First-principles data

According to evGW0@PBEsol, Al4BrClI2S4 in P1, triclinic has a theoretical band gap of 3.82 eV.
According to N12-SX, the Cu3Sr(11-20) surface in R-3m, rhombohedral (6.2 Å film) (remark: doubtful: it includes the strain energy of another functional's geometry) has a surface energy of 1.00 J/m2.